formula; symmetry; case; measured; functional; remark; result
SnGeP2; Ima2; -; -; DFT-r2SCAN; -; "interband ε2 (3 eV) 20; interband ε2 (5 eV) 11"
Ba6Pt2AsI3; C2/m; -; -; r2SCAN+rVV10; -; "plasma frequency 1.21 eV; rms Fermi velocity 1.84 ×10⁵ m/s; resistivity times mean free path 65.1 ×10⁻¹⁶ Ω m²; lowest plasma frequency 1.05 eV; highest plasma frequency 1.41 eV; resistivity times mean free path along best axis 48.5 ×10⁻¹⁶ Ω m²"
tetragonal Co8Ni3Pt5 intermetallic; P4/mmm; (1 1 3) surface; -; DFT-r2SCAN; -; surface energy 2.0 J/m2
monoclinic RbInP2S7; C2; -; -; r2SCAN+rVV10; -; "electron density of states mass 2.9 m_e; effective density of conduction states at 300 K 1.2e+20 per cm³; distance to the next conduction band 0.44 eV; hole mass 1.7 m_e; hole density of states mass 2.8 m_e; effective density of valence states at 300 K 1.2e+20 per cm³"
rhombohedral Ta12W intermetallic; R-3m; -; -; DFT-r2SCAN; -; resistivity times mean free path along worst axis 27.5 ×10⁻¹⁶ Ω m²
tetragonal strontium silver germanide (SrAg2Ge2); I4/mmm; -; -; DFT-r2SCAN; metallic, and in good metals electrons carry most of the heat; "electronic thermal conductivity by Wiedemann Franz at 300 K 56 W/(m K); bulk over shear modulus 1.94; longitudinal sound speed 4.10 km/s; transverse sound speed 2.27 km/s; mean sound speed 2.52 km/s; Debye temperature 270 K; minimum lattice thermal conductivity 0.62 W/(m K)"
Cu (100)/MgAl2O4 (100) stack; -; -; -; r2SCAN+rVV10; -; shortest distance across 1.97 Å
monoclinic calcium lanthanum platinum oxide (CaLa2PtO6); P2_1/c; -; -; r2SCAN shifted to the HSE06 gap; -; "onset of direct absorption at 1 per μm 4.20 eV; calculated onset above band gap 0.13 eV; onset of direct absorption at 10 per μm 4.69 eV; direct absorption at 589 nm 0.00 per μm; efficiency of an ideal solar cell 0.5 μm thick by direct absorption 0.0 %"
tetragonal tetrasulphur dinitride; P4_2nm; -; S4N2 (phase not stated): density 2.21 g/cm³; DFT-r2SCAN; -; "density 2.05 g/cm³; energy above competing phases 457 meV/atom; cohesive energy 3.11 eV/atom"
Y6ScTe8; Fm-3m; -; -; r2SCAN+rVV10; -; "states at the Fermi level per eV per atom of its element (Y 4d) 0.70; states at the Fermi level per eV per atom of its element (Sc 3d) 1.73; states at the Fermi level per eV per atom of its element (Te 5s) 0.004; states at the Fermi level per eV per atom of its element (Te 5p) 0.066"
Rb2CdSnO4; I-4; -; -; DFT-r2SCAN; -; "quadrupole coupling size (O) 5.33 MHz; highest NQR line (O) 1.57 MHz"
tetragonal YAsOSe2; P4/nmm; -; -; r2SCAN+rVV10; -; "energy above hull 40 meV/atom; cohesive energy 4.89 eV/atom; density 5.51 g/cm³"
monoclinic cesium rubidium sodium iodide (CsRbNa2I4); P2/m; -; -; r2SCAN+rVV10 shifted to the HSE06 gap; -; "onset of direct absorption at 1 per μm 4.69 eV; calculated onset above band gap 0.03 eV; onset of direct absorption at 10 per μm 5.56 eV; direct absorption at 589 nm 0.00 per μm; efficiency of an ideal solar cell 0.5 μm thick by direct absorption 0.0 %"
Sr5Ca3Te8; R-3m; -; -; r2SCAN and r2SCAN+rVV10; -; "electronic permittivity 5.58; ionic permittivity 5.11; refractive index 2.36; birefringence 0.001; reflectance below the gap 0.164; electronic polarisability 81.0 Å³ per formula unit"
tetragonal cesium potassium lead bromide (CsKPbBr4); I4mm; -; -; r2SCAN+rVV10; -; "energy above hull 86 meV/atom; cohesive energy 3.08 eV/atom; density 3.95 g/cm³; formation energy with spin-orbit coupling -1.506 eV/atom"
Li5Hg4Pb; P4/mmm; -; -; DFT-r2SCAN; -; calculated band gap with spin-orbit coupling 0.00 eV
tetragonal Np2Rh2In intermetallic; P4/mbm; -; -; DFT-PBEsol; -; "lattice constant a 7.468 Å; lattice constant c 3.562 Å; density 13.28 g/cm³; mean distance to the nearest neighbour 2.774 Å"
L10 platinum manganese; -; -; -; B3LYP; in its own antiferromagnetic order; net magnetic moment 0.0 μB/atom
cubic Ba4SrSb3O12; Im-3m; -; -; DFT-r2SCAN; -; "absorption of a small sphere in water (400 to 700 nm) 0.48 μm²/μm³; absorption of a small sphere in water (700 to 1350 nm) 1.5 μm²/μm³"
chalcopyrite CuBSe2; I-42d; -; -; revTPSS; -; calculated smallest direct gap 1.426 eV
Ca5(BO3)3F; Cm; -; -; rVV10; -; calculated least direct gap 4.04 eV
Ho2O2Se (0001)/ZnO (0001)A stack; -; -; -; r2SCAN+rVV10; -; "work of separation 1.98 J/m²; shortest distance across 1.99 Å; interface dipole -1.05 eV"
(NH4)4(HTeOF3)(HTeSO5F3)(SO4); P1; -; -; DFT-HSE06; -; "calculated least direct gap 6.14 eV; calculated band gap with spin-orbit coupling 6.03 eV; calculated least direct gap with spin-orbit coupling 6.03 eV"
orthorhombic CuSbF7; Imma; -; -; r2SCAN+U; -; "largest spin moment within a sphere 0.80 μB; mean spin splitting in the top 1 eV of filled states 0.016 eV; mean spin splitting in the bottom 1 eV of empty states 0.025 eV; best other order less best altermagnet 0.0 meV per magnetic atom"